## intermetallic Ba₃Au₄Al₄ (space group I4̄3m)
r2SCAN results
states at the Fermi level per eV per atom of its element (Ba 5d): 1.63
states at the Fermi level per eV per atom of its element (Au 5d): 0.14
states at the Fermi level per eV per atom of its element (Al 3p): 1.15

## calcium nickel iridium germanide (Ca₂NiIr₄Ge₃) (space group P4̄m2)
r2SCAN results
states at the Fermi level per eV per atom of its element (Ca 3d): 0.20
states at the Fermi level per eV per atom of its element (Ni 3d): 0.95
states at the Fermi level per eV per atom of its element (Ir 5d): 0.38
states at the Fermi level per eV per atom of its element (Ge 4s): 0.050
states at the Fermi level per eV per atom of its element (Ge 4p): 0.21

## scandium zinc silicide (ScZn₂Si) (space group P4/mmm)
r2SCAN results
states at the Fermi level per eV per atom of its element (Sc 3d): 0.53
states at the Fermi level per eV per atom of its element (Zn 3d): 0.007
states at the Fermi level per eV per atom of its element (Si 3p): 0.14

## intermetallic TiV₈W₃ (space group P3m1)
r2SCAN results
states at the Fermi level per eV per atom of its element (Ti 3d): 0.28
states at the Fermi level per eV per atom of its element (V 3d): 0.56
states at the Fermi level per eV per atom of its element (W 5d): 0.24

## intermetallic La₃AgAu₂ (space group P4/mmm)
r2SCAN results
states at the Fermi level per eV per atom of its element (La 5d): 0.99
states at the Fermi level per eV per atom of its element (La 4f): 0.13
states at the Fermi level per eV per atom of its element (Ag 4d): 0.063
states at the Fermi level per eV per atom of its element (Au 5d): 0.091

## intermetallic FePt₂ (space group Cmcm)
r2SCAN results
states at the Fermi level per eV per atom of its element (Fe 3d): 0.95
states at the Fermi level per eV per atom of its element (Pt 5d): 0.37

## AuSn4Te5 (space group I4/mmm)
r2SCAN+rVV10 results
states at the Fermi level per eV per atom of its element (Au 5d): 0.33
states at the Fermi level per eV per atom of its element (Sn 5s): 0.10
states at the Fermi level per eV per atom of its element (Sn 5p): 0.15
states at the Fermi level per eV per atom of its element (Te 5s): 0.017
states at the Fermi level per eV per atom of its element (Te 5p): 0.36

## intermetallic Ti₂Mn₂Sn (space group Cmmm)
r2SCAN results
states at the Fermi level per eV per atom of its element (Ti 3d): 0.92
states at the Fermi level per eV per atom of its element (Mn 3d): 0.55
states at the Fermi level per eV per atom of its element (Sn 5s): 0.066
states at the Fermi level per eV per atom of its element (Sn 5p): 0.27

## intermetallic ZrTaCu (space group P4/nmm)
r2SCAN results
states at the Fermi level per eV per atom of its element (Zr 4d): 1.03
states at the Fermi level per eV per atom of its element (Ta 5d): 0.97
states at the Fermi level per eV per atom of its element (Cu 3d): 0.087

## lanthanum iridium copper antimonide (La₂Ir₃CuSb₄) (space group P4̄m2)
r2SCAN results
states at the Fermi level per eV per atom of its element (La 5d): 0.52
states at the Fermi level per eV per atom of its element (La 4f): 0.11
states at the Fermi level per eV per atom of its element (Ir 5d): 0.42
states at the Fermi level per eV per atom of its element (Cu 3d): 0.095
states at the Fermi level per eV per atom of its element (Sb 5s): 0.044
states at the Fermi level per eV per atom of its element (Sb 5p): 0.25

## H2ICl2 (space group C2/c)
r2SCAN+rVV10 results
states at the Fermi level per eV per atom of its element (H 1s): 0.00
states at the Fermi level per eV per atom of its element (I 5p): 0.33
states at the Fermi level per eV per atom of its element (Cl 3p): 0.002

## MgRh2Ga (space group P4/mmm)
r2SCAN results
states at the Fermi level per eV per atom of its element (Rh 4d): 0.40
states at the Fermi level per eV per atom of its element (Ga 4s): 0.024
states at the Fermi level per eV per atom of its element (Ga 4p): 0.17